crystal; symmetry; method; isolated-layer ionization energy IE (work function if metallic) [eV]; work function difference ΔΦ between the two faces of a free-standing layer [eV]; computed bulk-to-monolayer band-gap widening [eV]; net magnetic moment per unit area of a freestanding monolayer [μB per nm²]; exfoliation energy normalised by in-plane area [meV Å⁻²]
rhombohedral Rb3Cl2; R-3m; optB86b-vdW; 2.75; 0.00; 0.00; 0; 22.5